r²SCAN+rVV10 run on non-crystalline As16Sb16S53Se15 finished: density = 3.664 g/cm³, mean bond length = 2.388 Å
r2SCAN run on tetragonal MgAuAl (I4mm, no. 107), non-spin-polarized finished: density = 7.96 g/cm³, cohesive energy = 3.24 eV/atom, states at Fermi level = 0.194 per eV per atom
r2SCAN run on hexagonal LiBeP (P6_3mc, no. 186) finished: density = 2.16 g/cm³, energy above competing phases = 45 meV/atom, cohesive energy = 3.54 eV/atom [measured: LiBeP (anti-PbFCl type, P4/nmm): density 1.98 g/cm³]
r2SCAN run on monoclinic Hf2ZrTi3Al6 (C2/m, no. 12) finished: density = 5.971 g/cm³, mean distance to the nearest neighbour = 2.893 Å, lattice constant a = 10.12 Å, lattice constant b = 5.803 Å, lattice constant c = 7.136 Å, β of the conventional cell = 90.54 °